[r2SCAN] LiRu2Rh (P3m1): V/N = 13.5 A^3/atom
[r2SCAN+rVV10] BaZrN2 (P4/nmm): ΔE_f = -1.60 eV per atom
[r2SCAN+rVV10] SrHgTe2 (C2/m): magnetic moment per atom = 0.00 Bohr magnetons per atom
[PBE] Ga4Al2P5As (Cm), (001) plane strained biaxially by -2%: hole effective mass (harmonic mean over directions) = 0.317 m0
[PBEsol, quasi-harmonic to first order] CuPS3 (C222_1): average linear thermal expansion coefficient at 300 K (PBEsol) = 11.8 ppm/°C, PBEsol mean coefficient of linear thermal expansion (CLTE) between 300 and 1000 K = 12.9 ppm/°C, thermodynamic Gruneisen parameter γ_th from PBEsol at T = 300 K = 0.74, PBEsol temperature derivative of pressure at constant volume at 300 K = 1.38 MPa/K
[r2SCAN+rVV10] IrSeBr (C2/m): mass per unit volume = 8.57 g/cm^3, cohesive energy (E_coh) = 4.26 eV per atom
[PBE linear response, Monte Carlo] Mn2ZnPo4 (Fd-3m), transition: Curie: Curie temperature from linear-response exchange parameters = 365 K
[PBEsol] half-Heusler ScNiBi (F-43m): Hill-averaged shear modulus G_H = 60.06 GPa, Young's modulus (Voigt–Reuss–Hill average) = 150.4 GPa, elastic tensor component C11 = 189.2 GPa, elastic tensor component C12 = 57.17 GPa, elastic tensor component C44 = 56.38 GPa, largest normal-mode wavenumber at the simulation cell's Brillouin-zone center = 230.2 cm^-1
[PBE] Tl2MnF6 (P-3m1): mass per unit volume = 6.18 g/cm^3, energy above the convex hull of competing phases = 8 meV/atom, cohesive energy (E_coh) = 3.87 eV per atom
[r2SCAN+U] MgMnFeF6 (C2/m): ΔE_f = -3.11 eV per atom
[r2SCAN] NaVO3 (R-3): magnetic moment per atom = 0.00 Bohr magnetons per atom
[HSEsol] AgZn2AlTe4 (I-42m): magnetic moment per atom = 0.00 Bohr magnetons per atom
[HSE06] γ-LiAlO2: computed smallest valence-to-conduction band separation at the same k-point = 6.54 eV, mass per unit volume = 2.63 g/cm^3, energy above the convex hull of competing phases = -81 meV/atom; vs measured: density = 2.55 g/cm³ (γ)
[LDA] Ge2SbAsTe5 (P3m1) (remark: doubtful: the gap is so narrow that the bands may be inverted): CBM effective mass = 0.11 m0
[SCAN] Heusler ZrNi2Al: V/N = 13.9 A^3/atom
[r2SCAN] RbNaPb2O3 (R32): electron effective mass in the lightest direction = 0.56 m0, electron effective mass in the heaviest direction = 0.65 m0, electron effective mass for density of states calculations = 0.91 m0, vertical energy gap from the conduction band edge to the next band up = 1.00 eV, smallest vertical gap to the next band up among states near the conduction band edge = 0.58 eV, effective hole mass m_h* along the direction of smallest mass = 0.55 m0